Calculated properties

Mn2CrO4 (C2/c) by r²SCAN+U -> principal EFG component V$_{zz}$ at the Cr site -1.76 ×10²¹ V/m², Cr-site field-gradient asymmetry parameter 0.33, size of the Cr NMR quadrupolar coupling C$_Q$ 6.40 MHz, highest zero-field quadrupole resonance frequency of the Cr nuclei 3.26 MHz
Y3MnPt12 (P4/mmm) by DFT (r2SCAN) -> 4d orbital population per Y atom (occupied states) 2.2, Y 4d-band center vs. E$_F$ (occupied states) -3.40 eV, 3d orbital population per Mn atom (occupied states) 5.4, Mn 3d-band center vs. E$_F$ (occupied states) -2.86 eV, 5d orbital population per Pt atom (occupied states) 9.0, Pt 5d-band center vs. E$_F$ (occupied states) -3.11 eV